We ran DFT (r2SCAN) on BaIrZn2Ge (P4/mmm) and found that its Im ε_inter at ħω = 0.5 eV is 1.4, its Im ε_inter at ħω = 0.75 eV is 3.8, its Im ε_inter at ħω = 1 eV is 9.4, its Im ε_inter at ħω = 1.25 eV is 10, its Im ε_inter at ħω = 1.5 eV is 10 and its Im ε_inter at ħω = 2 eV is 9.9.

We ran DFT (r2SCAN) on SnGeSi (P-3m1) (remark: without LO-TO splitting) and found that its highest optical phonon frequency at Γ is 422 cm⁻¹.

We ran DFT (r2SCAN) on GeMo3C3Sn (Amm2) and found that its E_form is 0.52 eV atom⁻¹.

When La4SnBi2(001) (I-42d) (terminated by 2 La, with Sn beneath) is calculated with r²SCAN+rVV10, the vacuum work function is 2.94 eV.

We ran r²SCAN+rVV10 on 1T-CrTe2 and found that its reflectance (λ = 450 nm) is 42 %, its reflectance (λ = 550 nm) is 38 %, its reflectance (λ = 633 nm) is 31 % and its reflectance (λ = 650 nm) is 31 %.

When Mg6Zn5Sn (Immm) is calculated with DFT (r2SCAN), the density of states at the Fermi level with spin-orbit coupling is 0.32 per eV per atom.

When ordered SnMoS0.5Se3.5 (P3m1) is calculated with r²SCAN+rVV10, the E_form is -0.36 eV atom⁻¹.

We ran r²SCAN+rVV10 on I-42d SiO2(101) on Pbcn AlTaO4(010) and found that its shortest interatomic distance across the interface is 1.65 angstrom.

We ran DFT (PBEsol) on Sc2FeZn4Ge2 (I4/mmm) (magnetic moments reversed on every other (001) plane) and found that its net magnetic moment μ is 0.00 μB/atom.

When n-type conduction in Al(TeO3)F (P21/c) is calculated with HSE06 with spin–orbit coupling, the S at carrier concentration 1e+18 cm⁻³ and T = 600 K is -741 μV K⁻¹, the S at carrier concentration 1e+19 cm⁻³ and T = 600 K is -543 μV K⁻¹, the S at carrier concentration 1e+20 cm⁻³ and T = 600 K is -346 μV K⁻¹ and the S at carrier concentration 1e+21 cm⁻³ and T = 600 K is -157 μV K⁻¹.

We ran DFT (r2SCAN) on MgIr6P4 (P-6m2) and found that its nearest-neighbour bond length d(Ir–P) is 2.28 angstrom and its nearest-neighbour bond length d(Mg–P) is 2.90 angstrom.

When MnIr3 (I4/mmm) is calculated with DFT (r2SCAN), the G-modulus is 168 GPa, the Young's modulus is 422 GPa, the Poisson's ratio σ is 0.25, the density ρ is 18.8 g cm⁻³, the K is 286 GPa and the universal anisotropy index A^U is 0.35.

We ran DFT (r2SCAN) on Mn2NiPt8 (C2/m) and found that its saturation magnetization is 0.11 T and its spin polarization at the Fermi level is -18 %.

When an interstitial hydrogen atom in Mg2HgTe3 (Cc) is calculated with the study of a defect (r²SCAN+rVV10, against HSE06's band edges), the mid-gap defect formation energy in the most favourable chemical-potential limit is 1.64 eV.

When positive charge carriers (holes) in BaMg2Ti2O7 (Imm2) is calculated with HSE06 with spin–orbit coupling, the S at carrier concentration 1e+18 cm⁻³ and T = 900 K is 758 μV K⁻¹, the S at carrier concentration 1e+19 cm⁻³ and T = 900 K is 560 μV K⁻¹, the S at carrier concentration 1e+20 cm⁻³ and T = 900 K is 362 μV K⁻¹ and the S at carrier concentration 1e+21 cm⁻³ and T = 900 K is 166 μV K⁻¹.

When TiVAl2 (P4/mmm) is calculated with DFT (r2SCAN), the L* is 78, the a* (CIELAB colour) is -1, the b* is 2 and the chroma (C*ab) is 2.